PBEsol+SOC run on Y2NdO4Cl (space group #123) finished: total magnetic moment per atom = 0.36 μB per atom
HSE06+SOC run on CsCl-type RuTi finished: intrinsic carrier density at room temperature = 2.2e+21 per cm³, intrinsic carrier density at 600 K = 2.2e+21 per cm³, intrinsic carrier density at 900 K = 2.3e+21 per cm³